Formula & Space group & Method & Result \\
\hline
rhombohedral PbGeAs$_{2}$ & R3m & GGA-PBE & unit cell volume (hexagonal axes, Z = 3) 360.3 Å³ \\
monoclinic AlGa$_{6}$N$_{2}$As$_{5}$ & Cm & PET-OMat-S (machine-learned potential) & unit cell volume (28 atoms) 549.1 Å³ \\
hexagonal Bi$_{2}$MnTi$_{6}$ & P$\bar{6}$2m & r²SCAN & unit cell volume (9 atoms) 167.9 Å³ \\
orthorhombic IrRuTiHf & Cmcm & OFR2 & unit cell volume (Z = 4) 255.7 Å³ \\